Computed values

| Formula | Symmetry | System | Functional | Remark | Result |
|---|---|---|---|---|---|
| iridium (Ir) | P6_3/mmc, hexagonal | - | r²SCAN | - | mean surface energy of the equilibrium shape 2.68 J/m²; share of the equilibrium shape on its main form of face 33 %; flatness of the equilibrium shape 1.01; elongation of the equilibrium shape 1; sphericity of the equilibrium shape 0.94; formation energy of a 5 nm particle 0.345 eV per atom |
| MgGe2O5 | P-1, triclinic | mobile electrons | r²SCAN with spin–orbit coupling | - | Seebeck coefficient at 900 K (doping 1e+18 per cm³) -499 μV/K; Seebeck coefficient at 900 K (doping 1e+19 per cm³) -304 μV/K; Seebeck coefficient at 900 K (doping 1e+20 per cm³) -129 μV/K |
| Fr4MnSb2Cl12 | R-3m, rhombohedral | - | r²SCAN+U+rVV10 | - | sizes of spin moments (with spin-orbit coupling, Mn) 4.45 μB |
| Mo–Ti–Y metallic glass (72 at.% Mo, 16 at.% Ti and 12 at.% Y) | - | - | r²SCAN | a learned potential made the glass; some cells are partly ordered; this method failed its lab check | total thermal conductivity at 300 K 6.34 W/(m K); electronic thermal conductivity at 300 K 5.68 W/(m K); vibrational thermal conductivity at 300 K 0.66 W/(m K) |
| BaLa2CrO5 | Immm, orthorhombic | - | r²SCAN+U | - | mean electron mass 0.92 m_e |
| YRu4P3 | P4/mmm, tetragonal | - | r²SCAN | - | interband ε2 (3 eV) 12; interband ε2 (5 eV) 8.8 |
| TiVO4 | Cm, monoclinic | - | r²SCAN+U | - | net moment 0.2 μB/atom |
| Fr2LiAs | Cmcm, orthorhombic | - | r²SCAN+rVV10 | - | energy of formation -0.5 eV/atom |
| ordered Cd0.8Zn0.2Te | R3m, rhombohedral | - | HSE06 | - | lattice thermal conductivity in its best direction at 300 K by the Boltzmann equation in HSE06 4.66 W/(m K) |
| NiMnTi2N4 | Cmmm, orthorhombic | - | r²SCAN | - | volume 9 Å³/atom |
| rock-salt vanadium nitride | Fm-3m, cubic | - | RPBE | - | spin moment of V 0.54 μB |
| Ti2RuNiP2 | I-42d | - | HSE06 | - | theoretical band gap 1.0 eV |